First-principles data

Task: estimate the HSE06 hybrid DFT result for PtNbTa [Fmmm].
Answer: volume of the conventional unit cell 420.2 Å³ and number of formula units Z 8

Q: What does r2SCAN meta-GGA give for SSeTe₂Zn₄ [R3m]?
A: The volume of the conventional unit cell (hexagonal axes, 24 atoms) is 594.7 Å³ and the volume per atom is 24.78 Å³.

Task: estimate the HSE06 hybrid DFT result for cubic MoBaO$_3$.
Answer: volume of the conventional unit cell (Z = 1) 64.71 Å³

Task: estimate the PBE+D3 result for wurtzite AlAs [P6$_3$mc].
Answer: volume of the conventional unit cell (4 atoms) 92.78 Å³

Task: estimate the vdW-DF-C09 result for SbInSe$_2$Te [R3m].
Answer: volume of the conventional unit cell (hexagonal axes, 15 atoms) 421.2 Å³ and volume per atom 28.08 Å³

Task: estimate the r2SCAN meta-GGA result for Ag16Ta15WO48 [R-3].
Answer: volume of the conventional unit cell (hexagonal axes) 2902 Å³ and number of formula units Z 3

Task: estimate the SCAN result for Be$_4$SiP$_4$ [P$\bar{4}$2m].
Answer: volume of the conventional unit cell (Z = 1) 131.6 Å³ and volume per atom 14.62 Å³

Q: What does BEEF-vdW give for PbAtI [Cm]?
A: The volume of the conventional unit cell is 1194 Å³, the number of atoms in the cell is 24 and the volume per atom is 49.74 Å³.